Rb₃ZnCl₆ (Cmc2₁)
functional: r²SCAN+rVV10
Zn 3d contribution to N(EF) in states per eV per Zn atom: 0.00
Cl 3p contribution to N(EF) in states per eV per Cl atom: 0.090

CuTi₄S₈ (F4̄3m)
functional: r2SCAN
Cu 3d contribution to N(EF) in states per eV per Cu atom: 0.067
Ti 3d contribution to N(EF) in states per eV per Ti atom: 1.16
S 3p contribution to N(EF) in states per eV per S atom: 0.094

BaNiIrZn (R3m)
functional: r2SCAN
Ba 5d contribution to N(EF) in states per eV per Ba atom: 0.32
Ni 3d contribution to N(EF) in states per eV per Ni atom: 0.87
Ir 5d contribution to N(EF) in states per eV per Ir atom: 0.68
Zn 3d contribution to N(EF) in states per eV per Zn atom: 0.020

Ca₂HfTaAs₄ (P2/m)
functional: r2SCAN
Ca 3d contribution to N(EF) in states per eV per Ca atom: 0.12
Hf 5d contribution to N(EF) in states per eV per Hf atom: 0.42
Ta 5d contribution to N(EF) in states per eV per Ta atom: 1.11
As 4s contribution to N(EF) in states per eV per As atom: 0.006
As 4p contribution to N(EF) in states per eV per As atom: 0.12

AgIn₄ (I4/m)
functional: r2SCAN
Ag 4d contribution to N(EF) in states per eV per Ag atom: 0.049
In 5s contribution to N(EF) in states per eV per In atom: 0.16
In 5p contribution to N(EF) in states per eV per In atom: 0.31

ZrNb4Ir5 (P4/mmm)
functional: r2SCAN
Zr 4d contribution to N(EF) in states per eV per Zr atom: 1.04
Nb 4d contribution to N(EF) in states per eV per Nb atom: 0.99
Ir 5d contribution to N(EF) in states per eV per Ir atom: 0.42

Li3Ba2CdBi4 (P-4m2)
functional: r²SCAN+rVV10
Ba 5d contribution to N(EF) in states per eV per Ba atom: 0.038
Cd 4d contribution to N(EF) in states per eV per Cd atom: 0.00
Bi 6s contribution to N(EF) in states per eV per Bi atom: 0.013
Bi 6p contribution to N(EF) in states per eV per Bi atom: 0.16

Ti₆AgSn (P6̄m2)
functional: r2SCAN
Ti 3d contribution to N(EF) in states per eV per Ti atom: 0.69
Ag 4d contribution to N(EF) in states per eV per Ag atom: 0.066
Sn 5s contribution to N(EF) in states per eV per Sn atom: 0.004
Sn 5p contribution to N(EF) in states per eV per Sn atom: 0.085